NbWB2 (Pmc2_1, orthorhombic); r2SCAN meta-GGA; cell volume V (Z = 2): 86.75 Å³
Ba3Hf2S7 (I4/mmm, tetragonal); r2SCAN meta-GGA; conventional cell volume (24 atoms): 635.1 Å³
TiV4C4 (I4/m, tetragonal); DFT (PBEsol); cell volume: 178.0 Å³; number of formula units Z: 2
CsPd2As2 (P4/mmm, tetragonal); r2SCAN meta-GGA; conventional cell volume: 129.5 Å³; number of formula units Z: 1
RhSbSe (P213); r²SCAN+rVV10; cell volume V (Z = 4): 238.3 Å³; volume per atom: 19.86 Å³
Hg5ZnSe5Te (P3, trigonal); DFT (PBEsol); unit cell volume (Z = 1): 343.1 Å³; volume per atom: 28.59 Å³
Sc3ZrO (Cm, monoclinic); optPBE-vdW; unit cell volume: 384.1 Å³; number of formula units Z: 4
6R-tantalum diselenide (R3m, rhombohedral); r²SCAN+rVV10; cell volume (hexagonal axes, Z = 6): 397.4 Å³
CaCrF5 (C2/c, monoclinic); r²SCAN+U+rVV10; unit cell volume (Z = 4): 391.2 Å³; volume per atom: 13.97 Å³
BaSr3 (Pm-3m, cubic); r2SCAN meta-GGA; unit cell volume: 237.1 Å³; number of atoms in the cell: 4
InAl2Sn (Fm-3m, cubic); HSE06 hybrid DFT; cell volume (16 atoms): 354.5 Å³
Pb4Sn2S4TeSe (Amm2, orthorhombic); PET-OMAD-S (machine-learned potential); cell volume: 660.9 Å³; number of formula units Z: 2
WMoS6 (Pmma, orthorhombic); PET-OMAD-S (machine-learned potential) (remark: doubtful: it relaxed to a cell whose proportions differ from the given one's by over 8%); unit cell volume (16 atoms): 454.5 Å³
hexagonal close-packed zinc; SevenNet-l3i5 (machine-learned potential); volume of the unit cell: 30.96 Å³; number of atoms in the cell: 2; volume per atom: 15.48 Å³
Co2GaAl (P4/mmm); PET-MAD-S 1.6 (machine-learned potential); conventional cell volume (4 atoms): 45.42 Å³
Mg3Zn9Al2 (Immm, orthorhombic); r2SCAN meta-GGA; unit cell volume (28 atoms): 459.2 Å³
LiTi16Ta5C14O9 (P1, triclinic); r2SCAN meta-GGA; cell volume V (Z = 1): 464.0 Å³
Ag2InVO5 (P4mm, tetragonal); DFT (PBE); cell volume V: 124.8 Å³; number of atoms in the cell: 9
SrCa3Al4O10 (P1, triclinic); r2SCAN meta-GGA; unit-cell volume: 209.2 Å³; number of atoms in the cell: 18
Cd2HgSSe2 (I-4m2); PBEsol+D3; volume of the conventional unit cell (12 atoms): 323.3 Å³
NdSb3Te6 (R3m, rhombohedral); r²SCAN+rVV10; cell volume (hexagonal axes, Z = 3): 1016 Å³
C1b MnAuSn; r2SCAN meta-GGA; unit cell volume (Z = 4): 255.8 Å³
perovskite-type LaRh3B; BLYP; unit-cell volume (5 atoms): 82.78 Å³; volume per atom: 16.56 Å³
Li5NiCuSi2 (P3m1, trigonal); DFT (PBEsol); unit cell volume (9 atoms): 113.3 Å³; volume per atom: 12.59 Å³
TiAu2 (I4/mmm, tetragonal); rev-vdW-DF2; unit-cell volume (6 atoms): 101.2 Å³
zinc-blende gallium antimonide; DFT (PBEsol); volume of the unit cell: 228.4 Å³; number of formula units Z: 4
NbIr5Al4 (P4/mmm, tetragonal); BEEF-vdW; cell volume: 142.4 Å³; number of atoms in the cell: 10
Al2NAs (Cm); r2SCAN meta-GGA; unit-cell volume (24 atoms): 377.4 Å³
YCl3 (P63/m); DFT (PBEsol); unit cell volume: 184.0 Å³; number of atoms in the cell: 8
Fe3NiAs4 (Pm); DFT-LDA; unit-cell volume: 101.3 Å³; number of formula units Z: 1
Mg2Cd3S4Se (I-4m2); AM05; conventional cell volume: 501.5 Å³; number of formula units Z: 2
Y2NS (R3m, rhombohedral); r²SCAN+SOC; unit-cell volume (hexagonal axes, Z = 3): 215.2 Å³